Crystal  Space group  Theory  Remark  Result
La2Nb2O7Br2  P42/m  r2SCAN  -  unit cell volume (52 atoms) 869.4 Å³
ordered In2.5Ga0.5NAs2  Cm, no. 8  r2SCAN  -  unit cell volume (24 atoms) 547.5 Å³
rock-salt hafnium nitride  Fm-3m, no. 225  r2SCAN  -  unit cell volume 92.94 Å³; number of atoms in the cell 8
NiAs-type IrSn  P63/mmc  PBE  -  unit cell volume 79.74 Å³; number of formula units Z 2
strontium yttrium protactinium oxide (Sr2YPaO6)  P21/c, no. 14  r2SCAN  -  unit cell volume (20 atoms) 311.4 Å³
copper phosphide (Cu2P)  Fm-3m, no. 225  PET-MAD-S 1.6 (machine-learned potential)  -  unit cell volume 161.8 Å³; number of formula units Z 4
aluminum gallium oxide (AlGa3O6)  Cm, no. 8  PBE  -  unit cell volume 214.3 Å³; number of formula units Z 2
HfZrN2  P3m1  PBE  -  unit cell volume 143.2 Å³; number of formula units Z 3
Ag2Co3CuNi6Sn4  Cm, no. 8  r2SCAN  doubtful  unit cell volume 442.8 Å³; number of atoms in the cell 32
LaAgIn5  P4/mmm  optB88-vdW  -  unit cell volume (7 atoms) 189.2 Å³
ordered MgS0.2Te0.8  I-4, no. 82  r2SCAN+rVV10  -  unit cell volume (20 atoms) 617.1 Å³
Ga4SeTe3  Pm, no. 6  PET-OMAD-S+D3(BJ) (machine-learned potential)  -  unit cell volume 213.4 Å³; number of formula units Z 1; volume per atom 26.67 Å³